CsTlSeS2 in Cc was studied in r2SCAN+rVV10, where its cell volume V (Z = 4) equals 600.6 Å³.

Within r2SCAN+rVV10, Fe3 In1 O6 in P-3m1 is found to have a cell volume V (Z = 1) of 110.4 Å³.

Ba1 Ga2 Pt3 in P6/mmm was studied in r2SCAN, where its volume of the unit cell (Z = 1) equals 114.5 Å³.

Li1 Pd1 Sn4 in I4/mcm was studied in r2SCAN, where its volume of the conventional unit cell (24 atoms) equals 527.8 Å³ and its volume per atom equals 21.99 Å³.